DFT results

HSE06 hybrid DFT run on AgBiCu2F8 (I422) finished: electronic part of the relative permittivity (εel) = 2.78, index of refraction = 1.67, Δn = 0.021, electronic zero-frequency reflectivity R(0) = 0.063, high-frequency polarizability α∞ = 14.3 Å³ per formula unit
r2SCAN meta-GGA run on La3GaOS5 (Pnma) finished: mean Bader charge on lanthanum atoms = 1.99 e, mean Bader charge on gallium atoms = 1.32 e, mean Bader charge on oxygen atoms = -1.34 e, mean Bader charge on sulfur atoms = -1.19 e
r2SCAN+U+rVV10 run on Cs2CaVBr6 (R-3m) finished: effective mass of electrons = 19.00 m0
r2SCAN meta-GGA run on La7Sn3N2 (Cmmm) (remark: metallic, and in good metals electrons carry most of the heat) finished: Pugh ratio (K/G) = 2.01, longitudinal wave speed cL = 3.84 km s⁻¹, transverse elastic wave velocity vt = 2.10 km s⁻¹, average acoustic velocity = 2.34 km s⁻¹, Debye characteristic temperature = 231 K, minimal lattice thermal conductivity (k_min) = 0.49 W/m·K
r2SCAN with HSE06's shift run on a-Sn–Al–Ga–O (26.1 at.% Sn, 5.9 at.% Al, 2.8 at.% Ga and 65.2 at.% O) (remark: a learned potential made the glass) finished: RI at 633 nm = 2.043
r2SCAN + spin-orbit coupling run on Al2SeO6 (Pnnm), holes finished: thermoelectric power (TEP) at room temperature with doping of 1e+18 per cubic centimetre = 585 uV/K, thermoelectric power (TEP) at room temperature with doping of 1e+19 per cubic centimetre = 388 uV/K, thermoelectric power (TEP) at room temperature with doping of 1e+20 per cubic centimetre = 199 uV/K, thermoelectric power (TEP) at room temperature with doping of 1e+21 per cubic centimetre = 63 uV/K
HSE06 hybrid DFT run on GaAlO3 (Pna21), Si on Ga's site, site 4a at 0.18 0.15 0 (remark: further charges may be stable) finished: (+1/0) level relative to the valence band maximum = 5.26 eV, (+1/0) level's depth below the conduction band minimum = 0.02 eV
HSE06 hybrid DFT run on AgHg2GaTe4 (I-42m) finished: calculated Eg = 0.55 eV
r2SCAN shifted to the HSE06 gap run on Na3LiCe2O6 (C2/m) finished: photon energy at which the direct absorption coefficient reaches 1 μm⁻¹ = 4.59 eV, calculated absorption onset energy minus bandgap = 0.27 eV, photon energy at which the direct absorption coefficient reaches 10 μm⁻¹ = 4.76 eV, direct absorption coefficient at 589 nm = 0.00 per μm, η_max of an ideal 0.5 μm thick solar cell (direct transitions only) = 0.0 %
r2SCAN meta-GGA run on DyAl3 (R-3m) finished: Dy 5d PDOS at EF (states/eV/Dy atom) = 0.40, Al 3p PDOS at EF (states/eV/Al atom) = 0.20
HSE06 hybrid DFT run on NaPbCrF6 (P-31c) finished: calculated Eg = 5.18 eV
r2SCAN+rVV10 run on CsCuHgS2 (P2/c) finished: hole eff. mass (b direction) = 1.1 m0, hole effective mass along [101] = 1.2 m0, hole mass 13° off [10−1] = 2.3 m0